First-principles data

NiPtZn (space group Amm2, orthorhombic); DFT-r2SCAN; E above hull 97 meV/atom; crystal binding energy relative to isolated atoms 4.26 eV atom⁻¹; density of states at the Fermi energy 0.50 per eV per atom; unenhanced Sommerfeld coefficient γ 3.54 mJ/(mol K²); D_calc 13.56 g/cm³; formation energy with SOC -0.312 eV atom⁻¹